DFT results

Ba3Cu2Sn2Se8 (No. 122) / HSE / conventional cell volume: 3562 Å³ / number of atoms in the cell: 120
TiTe3 (No. 11) / DFT-LDA / volume of the unit cell: 207.9 Å³ / number of formula units Z: 2
orthorhombic ZnSnN2 (Pna21) / PET-MAD-S 1.6 (machine-learned potential) / volume of the conventional unit cell (16 atoms): 215.5 Å³ / volume per atom: 13.47 Å³
CaPb4Te2Se3 (No. 8) / GFN1-xTB (tight binding) / volume of the conventional unit cell: 534.4 Å³ / number of formula units Z: 2